DFT results

formula & space group & case & functional & result \\
\hline
ZnMgO$_2$ & No. 156 & biaxial ε$_∥$ = -2%, (0001) plane & DFT (PBEsol) & bulk modulus 144 GPa \\
Rh$_2$Te$_3$ & No. 167 & - & PET-OMAD, quasi-harmonic to first order (on a structure that the potential relaxed and DFT didn't) & mean linear thermal expansion at 300 K by a learned potential 8.1 10⁻⁶/K; thermal expansion along a at 300 K by a learned potential 16.5 10⁻⁶/K; thermal expansion along b at 300 K by a learned potential 16.5 10⁻⁶/K; thermal expansion along c at 300 K by a learned potential -8.7 10⁻⁶/K \\